Calculated properties

ScMgIrPd (P4mm)
functional: r²SCAN
DOS(E_F) (with SOC): 0.20 per eV per atom

Fe3Sn2S2 (R-3m)
functional: r²SCAN
DOS(E_F) (with SOC): 0.43 per eV per atom

MgRhPt6 (P4/mmm)
functional: r²SCAN
DOS(E_F) (with SOC): 1.15 per eV per atom
cohesive energy per atom with spin-orbit coupling (SOC): 5.03 eV per atom

UWC2 (Pnma)
functional: r²SCAN
DOS(E_F) (with SOC): 0.70 per eV per atom